Calculated properties

| compound | symmetry | case | method | binding energy from the Fermi level [eV] | binding energy shift [eV] | initial state part of the shift [eV] | screening part of the shift [eV] |
|---|---|---|---|---|---|---|---|
| rutile MoO2 | P4_2/mnm | O 1s core level, reference: IrO2, in space group 136 | DFT (r2SCAN) | 529.86 | -0.14 | -0.49 | 0.35 |
| tetragonal Mo5Si3 | I4/mcm | Si 2p core level, reference: silicon, in space group 227 | DFT (r2SCAN) | 99.19 | 0.40 | 0.51 | -0.11 |
| CrB4 | Immm | B 1s core level, reference: ZrB2, in space group 191 | DFT (r2SCAN) | 187.69 | -0.21 | -0.20 | -0.01 |
| AsTe | Fm-3m | Te 3d core level, reference: NiTe2, in space group 164 | DFT (r2SCAN) | 573.07 | 0.45 | 0.39 | 0.06 |
| WGe2 | I4/mmm | Ge 3d core level, reference: germanium, in space group 227 | DFT (r2SCAN) | 29.22 | -0.14 | 0.14 | -0.28 |
| CuAl2-type Ta2Ni | - | Ta 4f core level, reference: tantalum, in space group 229 | DFT (r2SCAN) | 22.25 | 0.65 | 0.63 | 0.02 |
| Ti5Si4 | P4_12_12 | Si 2p core level, reference: silicon, in space group 227 | DFT (r2SCAN) | 98.06 | -0.73 | -0.43 | -0.30 |
| L1₂-ordered Pt3Ag | - | Pt 4f core level, reference: platinum, in space group 225 | DFT (r2SCAN) | 70.92 | -0.15 | -0.36 | 0.21 |
| Li2BaMg2Si2 | R-3m | Mg 2p core level, reference: magnesium, in space group 194 | DFT (r2SCAN) | 49.67 | 0.17 | -0.33 | 0.50 |
| Hf3Si2 | P4/mbm | Hf 4f core level, reference: hafnium, in space group 194 | DFT (r2SCAN) | 13.80 | -0.40 | -0.49 | 0.09 |
| delafossite CoPdO2 | - | Co 2p core level, reference: CoTe2, in space group 164 | DFT (r2SCAN) | 779.68 | 1.62 | 1.21 | 0.42 |